{"compound": "tetragonal lead tungstate", "method": "DFT-PBE", "unit-cell volume (24 atoms) [Å³]": 376.4}
{"compound": "Li4CuNF2", "space_group": "Immm", "method": "DFT-HSE06", "volume of the unit cell (Z = 2) [Å³]": 190.3}
{"compound": "KNa", "space_group": "Pm-3m", "method": "DFT-PBE", "volume of the conventional unit cell [Å³]": 107.8, "number of atoms in the cell": 2}
{"compound": "Rb3RhClF5", "space_group": "No. 8", "method": "r2SCAN+SOC", "cell volume (Z = 2) [Å³]": 472.9}
{"compound": "LiCaPd2H6", "space_group": "No. 225", "method": "DFT-PBEsol", "volume of the unit cell [Å³]": 367.6, "number of atoms in the cell": 40}
{"compound": "LaRhSi", "space_group": "P213", "method": "DFT-PBEsol", "cell volume V (12 atoms) [Å³]": 254.2}
{"compound": "Ba6SrCuSn8O24", "space_group": "No. 25", "method": "r2SCANh", "unit cell volume (40 atoms) [Å³]": 555.6}
{"compound": "Na2TaW5N8", "space_group": "P63/mmc", "method": "DFT-r2SCAN", "cell volume V (Z = 2) [Å³]": 336.0}
{"compound": "Sr2ZrN2", "space_group": "No. 164", "method": "r2SCAN+rVV10", "cell volume (Z = 1) [Å³]": 97.40, "volume per atom [Å³]": 19.48}
{"compound": "Ga6BAs3Sb4", "space_group": "No. 160", "method": "DFT-PBE", "unit cell volume (hexagonal axes) [Å³]": 1078, "number of atoms in the cell": 42}
{"compound": "CoSnSi", "space_group": "No. 11", "method": "DFT-r2SCAN", "cell volume [Å³]": 93.66, "number of formula units Z": 2}
{"compound": "Ti2NSb", "space_group": "No. 160", "method": "MACE-MPA-0 (machine-learned potential)", "unit cell volume (hexagonal axes) [Å³]": 172.1, "number of atoms in the cell": 12}
{"compound": "TaNb6", "space_group": "No. 139", "method": "DFT-PBEsol", "cell volume [Å³]": 245.5, "number of atoms in the cell": 14}
{"compound": "MoSe2", "space_group": "R-3m", "method": "rVV10", "volume of the conventional unit cell (hexagonal axes, 9 atoms) [Å³]": 188.9}
{"compound": "Sr2CoO3Br", "space_group": "No. 11", "method": "r2SCAN+U+rVV10", "volume of the conventional unit cell [Å³]": 231.6, "number of atoms in the cell": 14}
{"compound": "delta2-molybdenum mononitride", "method": "DFT-PBE", "cell volume V [Å³]": 40.24, "number of formula units Z": 2, "volume per atom [Å³]": 10.06}
{"compound": "ZnIn2", "space_group": "No. 225", "method": "DFT-HSE06", "volume of the conventional unit cell [Å³]": 287.9, "number of atoms in the cell": 12}
{"compound": "InTiF5", "space_group": "Imm2", "method": "DFT-PBEsol", "unit cell volume (14 atoms) [Å³]": 265.5}
{"compound": "CsGaF4", "space_group": "I-4m2", "method": "RPBE", "cell volume V [Å³]": 297.6, "number of formula units Z": 2, "volume per atom [Å³]": 24.80}
{"compound": "Li5Cl4Br", "space_group": "No. 166", "method": "DFT-PBE", "volume of the conventional unit cell (hexagonal axes, 30 atoms) [Å³]": 539.9}
{"compound": "Ta2NbMo3", "space_group": "No. 166", "method": "DFT-PBEsol", "volume of the conventional unit cell (hexagonal axes, Z = 3) [Å³]": 306.3}
{"compound": "TiNbSe2Te2", "space_group": "No. 12", "method": "rev-vdW-DF2", "conventional cell volume (Z = 4) [Å³]": 590.8, "volume per atom [Å³]": 24.62}
{"compound": "La3Pd2O7", "space_group": "No. 139", "method": "DFT-PBEsol", "cell volume V (Z = 2) [Å³]": 323.3}
{"compound": "body-centered cubic niobium", "method": "GFN1-xTB (tight binding)", "unit cell volume [Å³]": 38.16, "number of atoms in the cell": 2, "volume per atom [Å³]": 19.08}